First-principles data

Sc$_{4}$Pd$_{5}$Al (#123) was studied in r²SCAN, where its energy above the ground-state hull equals 37 meV atom⁻¹, its E$_{coh}$ per atom equals 4.91 eV atom⁻¹, its total density of states (TDOS) at E$_{F}$ equals 0.55 per eV per atom, its γ$_{band}$ equals 13.0 mJ/(mol K²) and its density equals 7.15 g/cm3.
Within r²SCAN, HfAu$_{2}$Zn (#225) is found to have an energy above the ground-state hull of 10 meV atom⁻¹, an E$_{coh}$ per atom of 4.13 eV atom⁻¹, a total density of states (TDOS) at E$_{F}$ of 0.38 per eV per atom, a γ$_{band}$ of 3.56 mJ/(mol K²), a density of 15.16 g/cm3 and an E$_{form}$ (SOC) of -0.481 eV atom⁻¹.
Ba$_{3}$Ag$_{4}$In$_{2}$ (#12) was studied in r²SCAN, where its energy above the ground-state hull equals 69 meV atom⁻¹, its E$_{coh}$ per atom equals 2.83 eV atom⁻¹, its total density of states (TDOS) at E$_{F}$ equals 0.65 per eV per atom, its γ$_{band}$ equals 13.77 mJ/(mol K²) and its density equals 6.43 g/cm3.
Within r²SCAN, La$_{2}$PtAl$_{6}$Si$_{4}$ (#166) is found to have an energy above the ground-state hull of 5 meV atom⁻¹, an E$_{coh}$ per atom of 4.74 eV atom⁻¹, a total density of states (TDOS) at E$_{F}$ of 0.24 per eV per atom, a γ$_{band}$ of 7.5 mJ/(mol K²), a density of 4.60 g/cm3 and an E$_{form}$ (SOC) of -0.608 eV atom⁻¹.
Co$_{3}$Ni$_{2}$Pt$_{2}$ (#12) was studied in r²SCAN, where its energy above the ground-state hull equals 36 meV atom⁻¹, its E$_{coh}$ per atom equals 5.06 eV atom⁻¹, its total density of states (TDOS) at E$_{F}$ equals 0.84 per eV per atom, its γ$_{band}$ equals 13.93 mJ/(mol K²), its density equals 13.33 g/cm3 and its E$_{form}$ (SOC) equals -0.079 eV atom⁻¹.
Within r²SCAN, Ni$_{14}$PtAu (#38) is found to have an energy above the ground-state hull of 79 meV atom⁻¹, an E$_{coh}$ per atom of 4.58 eV atom⁻¹, a total density of states (TDOS) at E$_{F}$ of 0.87 per eV per atom, a γ$_{band}$ of 33.0 mJ/(mol K²), a density of 10.98 g/cm3 and an E$_{form}$ (SOC) of 0.051 eV atom⁻¹.
Within r²SCAN+rVV10, Zr$_{2}$TaS$_{6}$ (#12) is found to have an energy above the ground-state hull of 36 meV atom⁻¹, an E$_{coh}$ per atom of 5.87 eV atom⁻¹, a total density of states (TDOS) at E$_{F}$ of 0.29 per eV per atom, a γ$_{band}$ of 6.21 mJ/(mol K²), a density of 4.75 g/cm3 and an E$_{form}$ (SOC) of -1.562 eV atom⁻¹.
Within r²SCAN+rVV10, La6P2TeSe3 (C2/m) is found to have an energy above the ground-state hull of 21 meV atom⁻¹, an E$_{coh}$ per atom of 5.68 eV atom⁻¹, a total density of states (TDOS) at E$_{F}$ of 0.39 per eV per atom, a γ$_{band}$ of 10.9 mJ/(mol K²), a density of 6.04 g/cm3 and an E$_{form}$ (SOC) of -2.092 eV atom⁻¹.
Within r²SCAN, Mg$_{3}$PtIn$_{3}$ (#194) is found to have an energy above the ground-state hull of 76 meV atom⁻¹, an E$_{coh}$ per atom of 2.91 eV atom⁻¹, a total density of states (TDOS) at E$_{F}$ of 0.31 per eV per atom, a γ$_{band}$ of 5.11 mJ/(mol K²), a density of 6.87 g/cm3 and an E$_{form}$ (SOC) of -0.330 eV atom⁻¹.
Within r²SCAN, ScPtSi$_{2}$ (#62) is found to have an energy above the ground-state hull of 50 meV atom⁻¹, an E$_{coh}$ per atom of 5.66 eV atom⁻¹, a total density of states (TDOS) at E$_{F}$ of 0.37 per eV per atom, a γ$_{band}$ of 3.52 mJ/(mol K²), a density of 7.25 g/cm3 and an E$_{form}$ (SOC) of -0.901 eV atom⁻¹.
Sc2PtSb (Amm2) was studied in r²SCAN, where its energy above the ground-state hull equals 83 meV atom⁻¹, its E$_{coh}$ per atom equals 5.21 eV atom⁻¹, its total density of states (TDOS) at E$_{F}$ equals 0.38 per eV per atom, its γ$_{band}$ equals 3.56 mJ/(mol K²), its density equals 7.95 g/cm3 and its E$_{form}$ (SOC) equals -1.122 eV atom⁻¹.
Within r²SCAN, KCd$_{2}$Zn$_{2}$P$_{3}$ (#166) is found to have an energy above the ground-state hull of 67 meV atom⁻¹, an E$_{coh}$ per atom of 2.31 eV atom⁻¹, a total density of states (TDOS) at E$_{F}$ of 0.015 per eV per atom, a γ$_{band}$ of 0.24 mJ/(mol K²) and a density of 4.51 g/cm3.
CaBi$_{3}$Ru$_{4}$O$_{14}$ (#5) was studied in r²SCAN, where its energy above the ground-state hull equals 0.0 meV atom⁻¹, its E$_{coh}$ per atom equals 4.81 eV atom⁻¹, its total density of states (TDOS) at E$_{F}$ equals 0.21 per eV per atom, its γ$_{band}$ equals 11.0 mJ/(mol K²), its density equals 7.90 g/cm3 and its E$_{form}$ (SOC) equals -1.388 eV atom⁻¹.
Within r²SCAN, Nb$_{2}$V$_{3}$P$_{2}$ (#12) is found to have an energy above the ground-state hull of 76 meV atom⁻¹, an E$_{coh}$ per atom of 5.61 eV atom⁻¹, a total density of states (TDOS) at E$_{F}$ of 0.77 per eV per atom, a γ$_{band}$ of 12.60 mJ/(mol K²) and a density of 6.74 g/cm3.
Fe$_{2}$Pt (#71) was studied in r²SCAN, where its energy above the ground-state hull equals 32 meV atom⁻¹, its E$_{coh}$ per atom equals 5.22 eV atom⁻¹, its total density of states (TDOS) at E$_{F}$ equals 0.55 per eV per atom, its γ$_{band}$ equals 3.93 mJ/(mol K²), its density equals 12.71 g/cm3 and its E$_{form}$ (SOC) equals -0.212 eV atom⁻¹.
Sc4CoPt3 (I4/mmm) was studied in r²SCAN, where its energy above the ground-state hull equals 4 meV atom⁻¹, its E$_{coh}$ per atom equals 5.82 eV atom⁻¹, its total density of states (TDOS) at E$_{F}$ equals 0.50 per eV per atom, its γ$_{band}$ equals 9.52 mJ/(mol K²), its density equals 9.86 g/cm3 and its E$_{form}$ (SOC) equals -1.070 eV atom⁻¹.